Computed values

r2SCAN+U gives K3Ti2F9 [No. 5] a density of 3.14 g/cm³ and an energy above competing phases of 12 meV/atom.
r2SCAN+rVV10 gives PbS2O6 [R-3] a net magnetic moment of 0.0 μB/atom.